Task: estimate the HSE06 result for Ti2TaNi [P4/mmm] (on the lattice of Ti2MoNi).
Answer: density of states within about 0.2 eV of the Fermi energy 0.856 states/eV per atom and avg. Fermi velocity vF 4.522 10⁵ m/s

Task: estimate the HSE06 result for CaFe2Si2 [I4/mmm] (-3% uniaxial strain along [001]).
Answer: density of states within about 0.2 eV of the Fermi energy 0.401 states/eV per atom, spin polarization ratio near the Fermi energy -26.96 % and maximum spin magnetic moment on a single atom 2.970 Bohr magnetons

Task: estimate the HSE06 result for the zirconium titanium niobium nitride ZrTi2NbN4 [P4/mmm].
Answer: density of states within about 0.2 eV of the Fermi energy 0.342 states/eV per atom

Task: estimate the rMS-RPBEl result for La3GeS2 [Immm].
Answer: density of states within about 0.2 eV of the Fermi energy 0.334 states/eV per atom

Task: estimate the PBEsol result for a slab cut parallel to the (110) plane of V-W-Cr compound V3W6Cr2 (thickness t ≈ 8 Å (ordered-cell indices), Mo substitution at the outermost Cr sites).
Answer: density of states within about 0.2 eV of the Fermi energy 0.800 states/eV per atom

Q: What does MS-PBEl give for the hafnium niobium molybdenum oxide HfNb2MoO6 [R3]?
A: The density of states within about 0.2 eV of the Fermi energy is 0.840 states/eV per atom and the maximum spin magnetic moment on a single atom is 0.000 Bohr magnetons.

Task: estimate the r2SCAN result for Co3ZrGe2Si2 [Pm].
Answer: density of states within about 0.2 eV of the Fermi energy 0.606 states/eV per atom, Hill-averaged shear modulus GH 48.01 GPa, VRH Young's modulus 129.8 GPa, ν_VRH 0.352, longitudinal sound speed in the polycrystalline material 5.427 km s⁻¹ and polycrystalline transverse sound velocity 2.595 km s⁻¹

Q: What does HSE06 give for the (010) surface plane of Ag2H2F5 [Immm] (thickness t = 9.6 Å)?
A: The density of states within about 0.2 eV of the Fermi energy is 0.277 states/eV per atom.

Q: What does HSE06 give for L1₂-ordered AgPd3 (-1.5% (001) biaxial strain)?
A: The density of states within about 0.2 eV of the Fermi energy is 0.740 states/eV per atom, the strain energy Es is 2.352 meV/atom and the average in-plane stress (σxx + σyy)/2 (tensile > 0) is -1.992 GPa.

Q: What does LDA give for Sb5Se4 [I4/m]?
A: The density of states within about 0.2 eV of the Fermi energy is 0.352 states/eV per atom.

Q: What does PBEsol give for the Ca-La-Ir compound CaLa2Ir [R-3m]?
A: The density of states within about 0.2 eV of the Fermi energy is 1.046 states/eV per atom, the avg. Fermi velocity vF is 2.967 10⁵ m/s, the Hill-averaged shear modulus GH is 11.00 GPa, the VRH Young's modulus is 28.49 GPa, the C11 is 54.03 GPa and the C12 is 20.05 GPa.

Q: What does vdW-DF-C09 give for a slab cut parallel to the (10-10) plane of Ca-Mg-Au compound CaMgAu2 (thickness t ≈ 9 Å (ordered-cell indices), Zn substitution at the outermost Au sites)?
A: The density of states within about 0.2 eV of the Fermi energy is 0.555 states/eV per atom.

Task: estimate the GFN1-xTB (tight binding) result for 1T-NbSe2 (+3% shear, axes [0001] and [11-20]).
Answer: density of states within about 0.2 eV of the Fermi energy 1.208 states/eV per atom, avg. Fermi velocity vF 2.044 10⁵ m/s, strain energy Es 2.011 meV/atom and σ_shear 1.238 GPa

Task: estimate the r2SCAN result for a slab cut parallel to the (11-20) plane of Pt-Ni compound Pt7Ni2 (approximately 7 Å thick, {211} in cubic notation, with gold replacing the outermost platinum).
Answer: density of states within about 0.2 eV of the Fermi energy 0.757 states/eV per atom, spin polarization ratio near the Fermi energy -30.74 % and maximum spin magnetic moment on a single atom 1.215 Bohr magnetons

Q: What does r2SCAN give for the (100) surface plane of V-W-Ru compound V4WRu [Cmmm] (thickness t = 6.3 Å)?
A: The density of states within about 0.2 eV of the Fermi energy is 1.153 states/eV per atom.

Q: What does HSE06 give for the vanadium aluminum germanide V6AlGe [Pm-3]?
A: The density of states within about 0.2 eV of the Fermi energy is 0.714 states/eV per atom, the spin polarization ratio near the Fermi energy is -49.47 % and the maximum spin magnetic moment on a single atom is 0.342 Bohr magnetons.

Task: estimate the LDA result for Ti2Au [I4/mmm].
Answer: density of states within about 0.2 eV of the Fermi energy 0.545 states/eV per atom and avg. Fermi velocity vF 3.476 10⁵ m/s

Q: What does vdW-DF-C09 give for the La-Au-Ga-Al compound LaAuGa2Al4 [P4/mmm]?
A: The density of states within about 0.2 eV of the Fermi energy is 0.253 states/eV per atom.

Q: What does PBEsol give for the titanium nitride Ti2N [P-3m1] (in the Hf2N lattice) (remark: doubtful: a control may not isolate what it is meant to, or may not be quite as described)?
A: The density of states within about 0.2 eV of the Fermi energy is 0.990 states/eV per atom, the Drude plasma energy ħω_p averaged over directions is 3.041 eV, the free-carrier plasma energy in the ab plane is 2.747 eV, the Drude ħω_p (c-axis component) is 3.557 eV, the ρ0λ averaged over transport directions is 13.30 10⁻¹⁶ Ω m² and the ρλ perpendicular to the c-axis is 15.56 10⁻¹⁶ Ω m².

Q: What does HSE06 give for the barium silver zinc arsenide BaAgZnAs2 [I-4m2]?
A: The density of states within about 0.2 eV of the Fermi energy is 0.351 states/eV per atom.

Q: What does r2SCAN+rVV10 give for the magnesium cadmium palladium silicide MgCdPd3Si [R3m] (uniaxial strain ∥ [1-100]: +0.8%)?
A: The density of states within about 0.2 eV of the Fermi energy is 0.197 states/eV per atom.

Q: What does LAK give for the Sc-Pd-Ag compound Sc4PdAg3 [P4/mmm]?
A: The density of states within about 0.2 eV of the Fermi energy is 0.696 states/eV per atom.

Task: estimate the optB88-vdW result for the (11-20) surface plane of Sn2Ge3C [P3m1] (thickness t = 5.9 Å).
Answer: density of states within about 0.2 eV of the Fermi energy 0.457 states/eV per atom

Q: What does HISS give for Co3In2B2 [Cmmm]?
A: The density of states within about 0.2 eV of the Fermi energy is 0.138 states/eV per atom, the spin polarization ratio near the Fermi energy is 53.52 % and the maximum spin magnetic moment on a single atom is 1.855 Bohr magnetons.